formula, space group, theory, result, experiment
marokite-type Mn3O4, -, r²SCAN, mass density 5.41 g/cc; E_compound − E_competing phases 46 meV atom⁻¹; cohesive energy (E_coh) 5.04 eV/atom, "Mn3O4 (I41/amd): cohesive energy = 3226.6 kJ/mol (enthalpy of atomisation at 298 K); Mn3O4 (hausmannite, I41/amd): density = 4.7 g/cm³ (printed as specific gravity)"
AcHgIn, "P63mc, hexagonal", r2SCAN+rVV10, mass density 10.13 g/cc; E_compound − E_competing phases -39 meV atom⁻¹; cohesive energy (E_coh) 3.06 eV/atom; density of states at the Fermi energy 0.11 per eV per atom, -
Y2Zr8O19, "P-4m2, tetragonal", r²SCAN, mass density 5.89 g/cc; E_compound − E_competing phases 103 meV atom⁻¹; cohesive energy (E_coh) 7.38 eV/atom, -
Ba2Ag5BiSe5S, Cm, r²SCAN, mass density 6.646 g/cc; average distance from each atom to its closest neighbor 2.761 Å; lattice parameter a 14.21 Å; lattice constant b 4.375 Å; unit-cell edge length c 11.69 Å; conventional unit cell angle β 94.60 degrees, -